First-principles data

r2SCAN+rVV10 gives rhombohedral ordered Sb2Te0.5Se2.5 in R-3m, No. 166 a volume of the unit cell (hexagonal axes, 30 atoms) of 842.4 Å³ and a volume per atom of 28.08 Å³.